Calculated properties

Q: What does r2SCAN+rVV10 with HSE06 band edges give for Ba on Mg's site in BaMgBiF in P4/nmm (in the growth that favours it most)?
A: The E_f(q = 0, E_F = E_VBM) is 2.30 eV, the E_f(q = -1, E_F = E_VBM) is 4.10 eV and the E_f(q = -2, E_F = E_VBM) is 6.26 eV.

Task: estimate the r2SCAN+rVV10 with HSE06 band edges result for the point defect Mg_Ga in AlGaBaTe4 in P4/nbm (defect formation energy minimized over growth conditions) (remark: further charges may be stable).
Answer: E_f(q = 0, E_F = E_VBM) 0.99 eV and E_f(q = -1, E_F = E_VBM) 1.37 eV

Q: What does r2SCAN with HSE06 band edges give for interstitial Sb in Cu3SbS4 in Pmn21 (in the growth that favours it most) (remark: further charges may be stable)?
A: The E_f(q = +2, E_F = E_VBM) is 1.94 eV and the E_f(q = +1, E_F = E_VBM) is 2.34 eV.

Q: What does r2SCAN with HSE06 band edges give for the point defect F_O in Ga6Ca5O14 in Cmc21 (8b site (0.16, 0.15, 0.91), under growth conditions most favorable to the defect)?
A: The E_f(q = +1, E_F = E_VBM) is -2.73 eV, the E_f(q = 0, E_F = E_VBM) is 1.41 eV and the E_f(q = -1, E_F = E_VBM) is 6.07 eV.

Task: estimate the r2SCAN with HSE06 band edges result for the point defect Vac_Lu in M-type TaLuO4 (defect formation energy minimized over growth conditions).
Answer: E_f(q = +3, E_F = E_VBM) 3.84 eV, E_f(q = +2, E_F = E_VBM) 3.87 eV, E_f(q = +1, E_F = E_VBM) 5.15 eV, E_f(q = -1, E_F = E_VBM) 7.78 eV and E_f(q = -3, E_F = E_VBM) 10.38 eV

Task: estimate the r2SCAN+rVV10 with HSE06 band edges result for the point defect Fe_Zn in ordered ZnTe0.25Se0.75 in P-43m (defect formation energy minimized over growth conditions).
Answer: E_f(q = +1, E_F = E_VBM) -0.20 eV, E_f(q = 0, E_F = E_VBM) 0.37 eV and E_f(q = -1, E_F = E_VBM) 2.43 eV

Q: What does r2SCAN with HSE06 band edges give for the point defect O_i in α-AgI3O8 (μ_i fixed by the host's decomposition phases)?
A: The E_f(q = +1, E_F = E_VBM) is 0.30 eV, the E_f(q = -1, E_F = E_VBM) is 2.37 eV and the E_f(q = -2, E_F = E_VBM) is 3.93 eV.

Q: What does r2SCAN+rVV10 with HSE06 band edges give for the point defect Ta_i in Ta6O19Te2 in P63/m (defect formation energy minimized over growth conditions) (remark: further charges may be stable)?
A: The E_f(q = +5, E_F = E_VBM) is -8.00 eV.

Task: estimate the r2SCAN+rVV10 with HSE06 band edges result for the point defect H_i in AlK3As2 in P-1 (defect formation energy minimized over growth conditions) (remark: further charges may be stable).
Answer: E_f(q = +1, E_F = E_VBM) 0.20 eV and E_f(q = -1, E_F = E_VBM) 0.97 eV

Q: What does r2SCAN with HSE06 band edges give for the point defect Mn_Sc in WScN3 in R3c (μ_i fixed by the host's decomposition phases)?
A: The E_f(q = +5, E_F = E_VBM) is -3.65 eV, the E_f(q = +3, E_F = E_VBM) is -2.25 eV, the E_f(q = +2, E_F = E_VBM) is -1.63 eV and the E_f(q = -1, E_F = E_VBM) is 2.29 eV.

Task: estimate the r2SCAN+rVV10 with HSE06 band edges result for the point defect O_As in ZB InAs (defect formation energy minimized over growth conditions) (remark: further charges may be stable).
Answer: E_f(q = +1, E_F = E_VBM) 1.24 eV

Task: estimate the r2SCAN with HSE06 band edges result for La vacancy in SrLaGaO4 in I4mm (in the growth that favours it most).
Answer: E_f(q = +3, E_F = E_VBM) 3.98 eV, E_f(q = +2, E_F = E_VBM) 4.31 eV, E_f(q = +1, E_F = E_VBM) 3.95 eV, E_f(q = 0, E_F = E_VBM) 4.82 eV, E_f(q = -2, E_F = E_VBM) 7.08 eV and E_f(q = -3, E_F = E_VBM) 8.71 eV

Q: What does r2SCAN with HSE06 band edges give for the point defect Dy_Al in kyanite-type Al2GeO5 (Wyckoff 2i, x = 0.45, y = 0.71, z = 0.7, growth conditions giving the defect its lowest formation energy) (remark: further charges may be stable)?
A: The E_f(q = 0, E_F = E_VBM) is 2.38 eV.

Task: estimate the r2SCAN+rVV10 with HSE06 band edges result for the point defect O_P in MgCaBaSbP in Cmc21 (defect formation energy minimized over growth conditions).
Answer: E_f(q = +1, E_F = E_VBM) 1.48 eV, E_f(q = 0, E_F = E_VBM) 2.39 eV and E_f(q = -1, E_F = E_VBM) 3.89 eV

Task: estimate the r2SCAN with HSE06 band edges result for the point defect C_O in yavapaiite-type BaGeP2O8 (Wyckoff position 8j (0.02, 0.25, 0.32), chemical potential limit giving the lowest defect formation energy) (remark: further charges may be stable).
Answer: E_f(q = 0, E_F = E_VBM) 4.64 eV, E_f(q = -1, E_F = E_VBM) 8.23 eV and E_f(q = -2, E_F = E_VBM) 13.45 eV

Task: estimate the r2SCAN with HSE06 band edges result for the point defect Si_Al in ordered In0.25Al0.75N in Cm (2a site (0.5, 0, 0.5), in equilibrium with the host's decomposition products) (remark: further charges may be stable).
Answer: E_f(q = +1, E_F = E_VBM) -1.87 eV and E_f(q = 0, E_F = E_VBM) 1.59 eV

Q: What does r2SCAN with HSE06 band edges give for the point defect S_Zn in ordered Hg0.5Zn0.5S in P-4m2 (defect formation energy minimized over growth conditions)?
A: The E_f(q = +2, E_F = E_VBM) is 0.99 eV, the E_f(q = +1, E_F = E_VBM) is 1.16 eV, the E_f(q = 0, E_F = E_VBM) is 1.80 eV, the E_f(q = -1, E_F = E_VBM) is 3.22 eV and the E_f(q = -2, E_F = E_VBM) is 4.67 eV.

Task: estimate the r2SCAN+rVV10 with HSE06 band edges result for the point defect N_Te in tetradymite-type Bi2Te2Se in R-3m (defect formation energy minimized over growth conditions).
Answer: E_f(q = 0, E_F = E_VBM) 3.42 eV and E_f(q = -1, E_F = E_VBM) 3.42 eV

Task: estimate the r2SCAN with HSE06 band edges result for the point defect N_O in SnTiBa2O6 in Fm-3m (defect formation energy minimized over growth conditions).
Answer: E_f(q = +1, E_F = E_VBM) 1.58 eV, E_f(q = 0, E_F = E_VBM) 2.95 eV and E_f(q = -1, E_F = E_VBM) 4.76 eV

Task: estimate the r2SCAN+rVV10 with HSE06 band edges result for the point defect Mg_Zn in ordered Mg0.5Zn0.5Se in Pmc21 (defect formation energy minimized over growth conditions).
Answer: E_f(q = 0, E_F = E_VBM) -0.02 eV

Task: estimate the r2SCAN with HSE06 band edges result for the point defect Ni_Ta in TaCoSr2O6 in Fm-3m (defect formation energy minimized over growth conditions) (remark: further charges may be stable).
Answer: E_f(q = -1, E_F = E_VBM) 3.59 eV, E_f(q = -2, E_F = E_VBM) 5.48 eV and E_f(q = -3, E_F = E_VBM) 7.65 eV

Task: estimate the r2SCAN+rVV10 with HSE06 band edges result for interstitial In in Zn3In2Se6 in R3 (in the growth that favours it most) (remark: further charges may be stable).
Answer: E_f(q = +1, E_F = E_VBM) 0.79 eV

Task: estimate the r2SCAN with HSE06 band edges result for interstitial O in alpha-Ga4GeO8 in C2/m (in the growth that favours it most).
Answer: E_f(q = +1, E_F = E_VBM) 1.64 eV, E_f(q = 0, E_F = E_VBM) 3.12 eV, E_f(q = -1, E_F = E_VBM) 6.12 eV and E_f(q = -2, E_F = E_VBM) 8.11 eV

Q: What does r2SCAN with HSE06 band edges give for the point defect P_S in SrS2 in I4/mcm (defect formation energy minimized over growth conditions) (remark: further charges may be stable)?
A: The E_f(q = +1, E_F = E_VBM) is 3.61 eV, the E_f(q = 0, E_F = E_VBM) is 3.46 eV and the E_f(q = -1, E_F = E_VBM) is 4.22 eV.